{"formula": "FeAsS", "sg": "P21/c", "case": "(010) surface, ending in AsS over Fe", "xc": "r²SCAN", "height of occupied surface states above the valence-band maximum (VBM) [eV]": 0.52, "half the trace of the surface stress tensor (tensile positive) [N/m]": 0.4}
{"formula": "Al2(B3O7)(OH)", "sg": "Pnma, No. 62", "case": "(011) surface, Al-terminated, with H beneath", "xc": "r²SCAN", "height of occupied surface states above the valence-band maximum (VBM) [eV]": 1.19, "half the trace of the surface stress tensor (tensile positive) [N/m]": 1.7}
{"formula": "La3CoInS7", "sg": "P63", "case": "(10-10) surface, ending in S over S and La", "xc": "r²SCAN", "height of occupied surface states above the valence-band maximum (VBM) [eV]": 0.17, "half the trace of the surface stress tensor (tensile positive) [N/m]": 1.4}
{"formula": "hardystonite (Ca2ZnSi2O7)", "case": "(101) surface, terminated by O (out of 3 O), with Ca, 2 O (out of 3 O) and Si beneath", "xc": "r²SCAN", "height of occupied surface states above the valence-band maximum (VBM) [eV]": 0.52, "half the trace of the surface stress tensor (tensile positive) [N/m]": 0.6}
{"formula": "beta-NaFeO2-type cadmium germanium nitride", "case": "(100) surface, N-terminated, with CdGe beneath", "xc": "r²SCAN", "height of occupied surface states above the valence-band maximum (VBM) [eV]": 0.59, "half the trace of the surface stress tensor (tensile positive) [N/m]": -0.4}
{"formula": "potassium dodecafluoro-closo-dodecaborate", "sg": "C2/c, No. 15", "case": "(010) surface, terminated by 2 F, with half a plane of K and 2 F beneath", "xc": "r²SCAN", "height of occupied surface states above the valence-band maximum (VBM) [eV]": 0.17, "half the trace of the surface stress tensor (tensile positive) [N/m]": -0.1}
{"formula": "lithium orthoplumbate", "sg": "Cmcm, No. 63", "case": "(112) surface, Li-terminated, with 2 O beneath", "xc": "r²SCAN", "height of occupied surface states above the valence-band maximum (VBM) [eV]": 0.85, "half the trace of the surface stress tensor (tensile positive) [N/m]": 0.2}
{"formula": "hexagonal lanthanum bromide", "case": "(11-20) surface, Br-terminated, with Br beneath", "xc": "r²SCAN+rVV10", "height of occupied surface states above the valence-band maximum (VBM) [eV]": 0.13, "half the trace of the surface stress tensor (tensile positive) [N/m]": 0.6}
{"formula": "SrW2O6", "sg": "C2/m, No. 12", "case": "(021) surface, O-terminated, with O and W beneath", "xc": "r²SCAN+U", "height of occupied surface states above the valence-band maximum (VBM) [eV]": 0.22, "half the trace of the surface stress tensor (tensile positive) [N/m]": -0.4}
{"formula": "ordered BaZr0.5Ti0.5O3", "sg": "Fm-3m, No. 225", "case": "(210) surface, terminated by half a plane of Ba2O2, with ZrTiO4 beneath", "xc": "r²SCAN", "height of occupied surface states above the valence-band maximum (VBM) [eV]": 0.19, "half the trace of the surface stress tensor (tensile positive) [N/m]": -0.1}